orthorhombic CaMg₇Cu₅ (Imm2, no. 44) by DFT-r2SCAN -> absorption of a small sphere in water (400 to 700 nm) 23 μm²/μm³, absorption of a small sphere in water (700 to 1350 nm) 1.7 μm²/μm³
cubic PtCo₃Al₄ (Im-3m, no. 229) by MACE-MPA-0 (machine-learned potential) -> volume 12.4 Å³ per atom
monoclinic LaNi₂Au₃Sb₄ (P2₁/m, no. 11) by r2SCAN+rVV10 -> density 10.56 g/cm³, energy above competing phases 93 meV/atom, cohesive energy 4.05 eV/atom, states at Fermi level 0.37 per eV per atom
orthorhombic Ca₂RhIrGe₄ (Amm2, no. 38) by DFT-r2SCAN -> interband ε2 (0.5 eV) 35, interband ε2 (0.75 eV) 30, interband ε2 (1 eV) 29, interband ε2 (1.25 eV) 21, interband ε2 (1.5 eV) 14, interband ε2 (2 eV) 12
tetragonal RbZn₄P₃ (P4/mmm, no. 123) by r2SCAN+rVV10 -> lattice thermal conductivity in its best direction at 300 K by the Boltzmann equation in r2SCAN 3.09 W/(m K)
orthorhombic CaMnSnO₄ (Imma, no. 74) by r2SCAN+U -> field gradient Vzz (Ca) -1.36 ×10²¹ V/m², field gradient's asymmetry (Ca) 0.43, quadrupole coupling size (Ca) 1.34 MHz, highest NQR line (Ca) 0.282 MHz, field gradient Vzz (Mn) 5.27 ×10²¹ V/m², field gradient's asymmetry (Mn) 0.59
Mg3Ag4Ga (R-3m), (01-18) surface by DFT-r2SCAN -> surface energy 0.86 J/m²
tetragonal NiCr₂O₄ (I4₁/amd, no. 141) by DFT-HSE06 -> calculated band gap 3.22 eV [measured: NiCr2O4 (spinel, Fd-3m): optical gap 1.8 eV (ceramic, 298 K, direct-transition plot, UV-Vis absorption)]
rhombohedral TiTaC (R3m, no. 160) by PBEsol+DMFT -> largest lasting moment of a d shell in the paramagnet 0.098 μB, largest instantaneous moment of a d shell 1.558 μB
La3AgAl (C2/m) by DFT-r2SCAN -> states at the Fermi level per eV per atom of its element (La 5d) 1.04, states at the Fermi level per eV per atom of its element (La 4f) 0.11, states at the Fermi level per eV per atom of its element (Ag 4d) 0.076, states at the Fermi level per eV per atom of its element (Al 3p) 0.32
rhombohedral BeHf₆Cl₁₂ (R-3, no. 148) by r2SCAN+rVV10 -> calculated least direct gap 1.20 eV
CuIn5Se4S4 (P-42m) by r2SCAN+rVV10 -> energy above hull 32 meV/atom, cohesive energy 3.55 eV/atom, density 4.98 g/cm³